First-principles data

Sc3RhIr2Sn3 [P-62m] by r2SCAN => absorptive part of the interband relative permittivity at 3 eV 18, absorptive part of the interband relative permittivity at 5 eV 11
beta-HfMo2O8 [C2/c], C-for-O substitution, site 8f at 0.15 0.16 0.94, in the growth that favours it most by r2SCAN with HSE06 band edges (remark: further charges may be stable) => formation energy at the VBM for charge state +4 -4.24 eV, formation energy at the VBM for charge state +3 -1.98 eV, formation energy at the VBM for charge state +2 0.59 eV, formation energy at the VBM for charge state +1 3.50 eV, formation energy at the VBM for charge state 0 6.92 eV
PbSbF7 [P-1] by HSE06 => theoretical minimum direct band gap 5.59 eV, theoretical Eg^SOC 5.44 eV, theoretical lowest direct bandgap including spin-orbit interaction 5.51 eV
BaNiIr2 [R3m] by r2SCAN => bulk modulus 102 GPa
InGa2As3 [C2221] by r2SCAN+rVV10 => theoretical VBM–CBM gap 0.53 eV
a-Ga2O3, Li-for-Ga substitution by HSE06 (remark: this method missed its lab check; a learned potential made the glass) => standard deviation over sites of the vertical charge transition level above the VBM, charge -1 to -2 0.34 eV
Ba3V2O8 [R-3m], Si on V's site by HSE06 => trap level Et − Ev (+/0) 0.76 eV, donor ionization energy (+/0) 4.63 eV, acceptor ionization energy (0/-) 1.32 eV, trap depth Ec − Et (0/-) 4.06 eV
Cs2Te2 [Pbam] by r2SCAN+rVV10 => rate of change of the band gap with pressure 28.1 meV/GPa, theoretical volumetric deformation potential of the energy gap -0.44 eV, theoretical hydrostatic deformation potential of the lowest direct gap (dE/d ln V) -0.63 eV, B 15.6 GPa
KCuCo3O8 [C2/m] by r2SCAN+U (remark: One compound that might be among its lowest competing phases, Cu5Co19O32 (structure by analogy, space group R3m, with 56 atoms in its primitive cell), went uncalculated, so the energy above the hull may be too low) => E_hull 68 meV per atom
RbPbMn2I8 [P-3] by r2SCAN+U+rVV10 => total DOS at the Fermi energy calculated with SOC 0.44 per eV per atom
TiCoNiZn [F-43m] by PBEsol => lowest zone-center optical phonon frequency (negative if imaginary) 190.8 cm-1
CaSe2O5 [Pbcn] by r2SCAN => r2SCAN gap without SOC 3.89 eV
Heusler Ru2MnGa [Fm-3m] by HSEsol => formation enthalpy -0.34 eV per atom
AlSiSe [R-3m] by HSE06 with spin–orbit coupling => Seebeck coefficient Sa of the undoped material at 900 K -416 uV/K, intrinsic c-axis thermopower at 900 K 445 uV/K
GdOBr [P4/nmm], at 300 K by r2SCAN+rVV10 => wavenumber below which vibrational modes carry 50% of the heat current 68 cm-1, wavenumber below which vibrational modes carry 90% of the heat current 402 cm-1
Ca3AlN3 [P21/c], electrons by HSE06 with spin–orbit coupling => thermopower at room temperature for a doping level of 1e+18 cm⁻³ -359 uV/K, thermopower at room temperature for a doping level of 1e+19 cm⁻³ -177 uV/K, thermopower at room temperature for a doping level of 1e+20 cm⁻³ -45 uV/K, thermopower at room temperature for a doping level of 1e+21 cm⁻³ -54 uV/K